- In2Ag2GeSe6 in Cc: r2SCAN+rVV10 energy above the hull (EAH) 7 meV per atom, cohesive energy 3.35 eV per atom, ρ 5.75 g/cm^3
- Pa3Ce3LiS8 in R-3m: r²SCAN degree of spin polarization of the current -55 %
- In5ScSr4 in P4/mmm: r²SCAN ħω_p 4.35 eV, rms electron group velocity at EF 6.69 ×10⁵ m/s, bulk resistivity × electron mean free path 18.6 ×10⁻¹⁶ Ω m², lowest Drude plasma frequency 3.40 eV, maximum Drude plasma frequency 4.76 eV, resistivity × MFP along the best axis 16.1 ×10⁻¹⁶ Ω m²
- ZrNi4Ag in F-43m, +2.4% biaxial strain in the (001) plane: MN12-SX calculated band gap 0.0 eV
- ZnAgF3 in R-3: r²SCAN energy above the hull (EAH) 27 meV per atom, cohesive energy 3.40 eV per atom, ρ 5.56 g/cm^3
- CoFe6Ge in R-3m: r2SCAN + SOC μ_orb of Co (spins ∥ c) 0.065 μ_B, orbital moment of Co for a-axis magnetisation 0.066 μ_B
- B3 AlAs, vacancy-hydrogen pair (V_As–H_i): HSE metastable charge-state transition level (+2/+1) referenced to the VBM 1.09 eV, metastable charge-state transition level (+2/+1) under the CBM 1.00 eV, metastable charge-state transition level (+1/0) referenced to the VBM 0.67 eV, metastable charge-state transition level (+1/0) under the CBM 1.42 eV
- ordered Si2.5Ge1.5C in Cm, at 6 GPa: SOGGA calculated band gap 0.0 eV
- chalcopyrite In0.5Al0.5As: HSE cell volume per atom 25 Å³ per atom
- HfGeO4 in Cmmm, (001) in-plane biaxial strain of +3%, no out-of-plane cell relaxation: GGA-PBEsol (remark: without LO-TO splitting) highest Γ-point phonon frequency 725 cm⁻¹
- Hg4Zn3Se2Te5 in R3m, +3% shear strain between [1-100] and [0001]: r²SCAN strain energy 1.316 meV per atom, τ 0.466 GPa
- Ba2NiIr3O12 in C2/m: r2SCAN+U Ba-site Vzz 1.34 ×10²¹ V/m², EFG asymmetry parameter η at the Ba site 0.69, abs(CQ) for Ba 7.67 MHz, highest-frequency Ba NQR line 4.13 MHz, Ni-site Vzz -1.04 ×10²¹ V/m², EFG asymmetry parameter η at the Ni site 0.49